Calculated properties

Compound & Space group & Method & Remark & M$_{tot}$ per f.u. [Bohr magnetons] \\
\hline
orthorhombic TaAgI$_{6}$ & C222$_{1}$ & r2SCAN+rVV10 & - & 0.00 \\
tetragonal InTlSe$_{2}$ & - & DFT (PBEsol) & - & 0.00 \\
monoclinic Ti$_{3}$HfO$_{8}$ & P2/c & r2SCAN+rVV10 & - & 0.00 \\
cubic CuZn$_{3}$O$_{4}$ & P$\bar{4}$3m & DFT (LDA) & another spin order may be lower & 0.87 \\
hexagonal IrMgSb & P6$_{3}$/mmc & r2SCAN+rVV10 & - & 0.00 \\
orthorhombic GeSe$_{3}$S & Pmmn & r2SCAN+rVV10 & - & 0.00 \\
trigonal VMnLiF$_{6}$ & P312 & DFT (PBE) & - & 3.00 \\
FeNiO6Sc2 & #146 & rev-vdW-DF2+U & another spin order may be lower & 1.93 \\
monoclinic Sn$_{5}$Te$_{6}$ & C2/m & r2SCAN+rVV10 & - & 0.00 \\
orthorhombic RuOF$_{3}$ & Cmc2$_{1}$ & r2SCAN+rVV10 & - & 0.00 \\
FrFeF4 & P-62m & r2SCAN+U & - & 0.00 \\
hexagonal BeNbB & P$\bar{6}$m2 & DFT (r2SCAN) & - & 0.00 \\
C12H12N4NiO4 & Fddd & r2SCAN+rVV10 & - & 0.00 \\
CrMn5GaGe & Amm2 & DFT (LDA) & doubtful; another spin order may be lower & 5.20 \\
monoclinic RhAgCo$_{14}$ & Cm & DFT (PBEsol) & another spin order may be lower & 23.20 \\
orthorhombic Ti$_{3}$Au$_{2}$La$_{2}$O$_{10}$ & Cmce & hybrid DFT (HSE06) & - & 0.00 \\